DFT results

Calculations on CrPdAgAu [Pmmm] with optB86b-vdW (remark: doubtful: it includes the strain energy of another functional's geometry) yield an energy of mixing from CrPdAu2 and CrPdAg2 in the P4/mmm structure of -18.31 meV/atom.